Computed values

Within GGA-PBEsol, trigonal Zn2Mg3 (space group P-3m1) is found to have a unit cell volume of 97.49 Å³, a number of formula units Z of 1 and a volume per atom of 19.50 Å³.

monoclinic SiO2 (silica) (space group P2_1) was studied in non-SCC DFTB (tight binding), where its unit cell volume equals 166.8 Å³ and its number of atoms in the cell equals 12.